First-principles data

MgHgSeS (R3m), free holes by r²SCAN + spin-orbit coupling (remark: The undoped crystal's own electrons and holes change the coefficient by 10 μV/K or more up to 10¹⁸ per cm³ at 900 K, and the second set's often at heavier doping and lower temperature too. Those values hang on the gap, and on giving electrons and holes the same relaxation time. r2SCAN usually makes a gap too narrow. HSE06 gives these bands a gap of 1.12 eV) -> highest power factor over relaxation time (with a coefficient of at least 100 microvolt per K, 300 K) 5.7 ×10¹⁰ W/(m K² s)
Si₂BAs (I4̄2d), electron carriers by HSE06 + spin-orbit coupling -> highest power factor over relaxation time (300 K) 9.4 ×10¹⁰ W/(m K² s), highest power factor over relaxation time (600 K) 22 ×10¹⁰ W/(m K² s), highest power factor over relaxation time (900 K) 36 ×10¹⁰ W/(m K² s)